compound; symmetry; method; magnetic hardness parameter κ; theoretical maximum energy product [kJ/m³]; spin magnetization [T]
Ni5Pt7; Pmm2; r²SCAN + SOC; 3.03; 46; 0.48